* Cu3AuF8 (space group P-1): r2SCAN meta-GGA volume per atom 13.4 Å^3/atom
* Pt2PdSi (space group Cmcm): r2SCAN meta-GGA volume per atom 14.8 Å^3/atom
* Cs3Rb2AuSbP (space group R3m): r2SCAN meta-GGA volume per atom 39.9 Å^3/atom
* YRhTe (space group F-43m), (111) in-plane biaxial strain of -1.6%: DFT-LDA volume per atom 21.3 Å^3/atom
* LiAgCuCl4 (space group Imma): r2SCAN meta-GGA volume per atom 21.1 Å^3/atom
* BePb3S4 (space group I-42m): PET-OMAD-S (machine-learned potential) volume per atom 28.0 Å^3/atom
* CaNi2As2 (space group I4/mmm): revTPSS volume per atom 16.0 Å^3/atom
* Y2CrN3 (space group Immm): GGA-PBEsol volume per atom 12.3 Å^3/atom
* 3R-AgScO2: HSE06 hybrid DFT volume per atom 13.8 Å^3/atom
* CdZnSeS (space group R3m): r2SCAN meta-GGA volume per atom 24.0 Å^3/atom
* NaMgZnBO3Br2 (space group R3): LDA+U volume per atom 19.7 Å^3/atom
* C4Br2F6Te (space group C2/c): r²SCAN+D4 volume per atom 18.4 Å^3/atom